Within r²SCAN+rVV10, HgGaSbTe (space group R3m, #160) (remark: without scattering by electrons) is found to have a BTE-calculated LTC along the a axis at 300 K using r2SCAN of 2.13 W/m·K, a lattice thermal conductivity along the b axis at 300 K (BTE, r2SCAN) of 2.13 W/m·K, a c-axis phonon thermal conductivity κph at T = 300 K (Boltzmann transport equation, r²SCAN meta-GGA) of 1.15 W/m·K, an isotopically pure average lattice thermal conductivity at 300 K (r2SCAN, BTE) of 1.82 W/m·K and a lattice contribution to the thermal conductivity at 300 K, maximized over direction (Boltzmann equation, r2SCAN functional) of 2.13 W/m·K. Within SevenNet-l3i5 (machine-learned potential), MgHgS2 (space group Pmn2_1, #31) is found to have a formation energy of -0.71 eV per atom. gittinsite (CaZrSi2O7) was studied in r²SCAN with HSE06 band edges, where its p-type Fermi-level pinning energy relative to the valence band maximum equals 1.79 eV and its n-type Fermi-level limit below the conduction band edge equals 1.03 eV. Within PBEsol, Nb4B2SnO (space group P-6m2) is found to have a lowest zone-centre optic mode frequency (negative when imaginary) of 62.12 1/cm. Within r²SCAN shifted to the HSE06 gap, Sr2Ca(BO3)2 (space group R-3m, #166) is found to have a long-wavelength refractive index of 1.71, an optical dielectric constant of 2.92, a refractive index at a wavelength of 589 nm of 1.73, a zero-frequency electronic birefringence Δn(0) of 0.059, a birefringence at 589 nm of 0.062 and an Abbe value of 58. FrAsS3 (space group Immm, #71) was studied in r²SCAN+rVV10, where its electric field gradient Vzz at Fr equals 12.8 ×10²¹ V/m², its η of the EFG at Fr equals 0.61, its electric field gradient Vzz at As equals -11.7 ×10²¹ V/m², its η of the EFG at As equals 0.52, its As quadrupolar coupling constant CQ (absolute value) equals 87.7 MHz and its highest As NQR frequency equals 45.8 MHz. Within r²SCAN+U, Dy-211 (BaDy2CuO5) is found to have a formation energy of -3.10 eV per atom. Ni9GeAs2 (space group P4/mmm, #123) was studied in r²SCAN, where its number of 3d electrons per nickel atom in filled states equals 8.9, its mean energy of the filled nickel 3d states measured from the Fermi level equals -2.18 eV, its number of 4s electrons per germanium atom in filled states equals 1.5, its mean energy of the filled germanium 4s states measured from the Fermi level equals -10.13 eV, its number of 4p electrons per germanium atom in filled states equals 3.0 and its mean energy of the filled germanium 4p states measured from the Fermi level equals -5.17 eV. Within PBEsol, Al47PbSi16 (space group I4/mmm, #139) is found to have a B0 of 81 GPa. TmOs2Si2 (space group I4/mmm, #139) was studied in r²SCAN, where its formation energy equals -0.78 eV per atom. the Ag2GeTe3(11-1) surface (space group Cc, #9) (Ag termination above Ag and Te, from the bulk band edges) was studied in r²SCAN+rVV10, where its surface electron affinity equals 4.95 eV. Zr2Cd (space group I4/mmm, #139) was studied in r²SCAN, where its modulus of elasticity in shear equals 33 GPa and its Young's modulus E equals 88 GPa. Ti2SeS3 (space group Pm, #6) was studied in r²SCAN+rVV10, where its electronic density of states at the Fermi level N(EF) equals 0.054 per eV per atom. Within PBEsol+DMFT, Pt5Ni (space group Cmmm) is found to have a maximum long-time d-shell magnetic moment in the paramagnetic phase of 0.515 Bohr magnetons, an instantaneous d-shell moment (maximum over sites) of 1.075 Bohr magnetons and a mass enhancement m*/m of 1.410. Within r²SCAN, Cu2CdSiTe2S2 (space group C2, #5) is found to have a S quadrupolar coupling constant CQ (absolute value) of 15.8 MHz and a highest S NQR frequency of 8.04 MHz. Within r²SCAN, Zr2CoRh (space group Pmn2_1, #31) is found to have a 4d-projected local density of states at the Fermi level per eV per zirconium atom of 0.53, a 3d-projected local density of states at the Fermi level per eV per cobalt atom of 0.35 and a 4d-projected local density of states at the Fermi level per eV per rhodium atom of 0.16.